DFT results

* HgNaRbI₄ in P2₁/m: r2SCAN+rVV10 cell volume V (Z = 2) 568.3 Å³, volume per atom 40.59 Å³
* Sr2AuO4 in I4/mmm: MACE-MPA-0 (machine-learned potential) unit cell volume 214.4 Å³, number of atoms in the cell 14, volume per atom 15.31 Å³
* RbCrF4 in C2/c: r2SCAN+U volume of the unit cell (Z = 4) 354.5 Å³
* TcKAs in P4/nmm: r2SCAN+rVV10 volume of the conventional unit cell 139.6 Å³, number of atoms in the cell 6
* SmMo6Se4S4 in P1: r2SCAN unit cell volume (15 atoms) 304.6 Å³, volume per atom 20.31 Å³
* NiPdMnFe in Pmmm: MACE-MPA-0 (machine-learned potential) unit cell volume (4 atoms) 52.64 Å³
* HfLiKN₂ in P4̄m2: PBEsol volume of the conventional unit cell 85.18 Å³, number of atoms in the cell 5
* galena (lead sulfide): r2SCAN unit-cell volume 213.8 Å³, number of formula units Z 4
* AlSc₂BN₄ in Pm: PBEsol conventional cell volume (Z = 1) 81.00 Å³
* Ti4InAlC2 in P-6m2: PET-OMat-S (machine-learned potential) volume of the unit cell 116.9 Å³, number of formula units Z 1
* RhIr₂P₃I₅Cl in Cm: rVV10 conventional cell volume 617.8 Å³, number of atoms in the cell 24
* Pt₄Ni₂FeMn in I4/mmm: PBEsol unit-cell volume 212.5 Å³, number of formula units Z 2, volume per atom 13.28 Å³
* orthorhombic dicalcium stannide: PBE unit cell volume 385.0 Å³, number of atoms in the cell 12
* MoSnSe₄ in P2/m: rev-vdW-DF2 volume of the conventional unit cell (Z = 1) 140.9 Å³
* Be₂EuSi₂O₇ in Pmn2₁: PBE+U unit-cell volume (Z = 2) 267.1 Å³
* Sn₂Zn₂PAs₃ in C2: HSE06 unit cell volume 396.8 Å³, number of atoms in the cell 16
* CoMnSb₆ in C2/m: PBEsol volume of the unit cell 752.4 Å³, number of formula units Z 4
* magnesium metastannate in Pna2₁: r2SCAN unit-cell volume (20 atoms) 216.6 Å³, volume per atom 10.83 Å³
* V₃BaO₈ in C2/m: SevenNet-0 (machine-learned potential) unit-cell volume 382.0 Å³, number of atoms in the cell 24
* alpha-yttrium trialuminide: rev-vdW-DF2 cell volume V (Z = 2) 156.5 Å³, volume per atom 19.56 Å³
* Pd₅Ba₄P₃ in P1: r2SCAN unit cell volume 311.4 Å³, number of formula units Z 1
* CdEuGeSe₄ in Ama2: HSE06+D3 cell volume (28 atoms) 730.5 Å³
* CaCdGe in P-62m: rev-vdW-DF2 unit cell volume (Z = 3) 205.3 Å³
* SrGeSeS in P21: r2SCAN+rVV10 volume of the conventional unit cell 394.1 Å³, number of formula units Z 4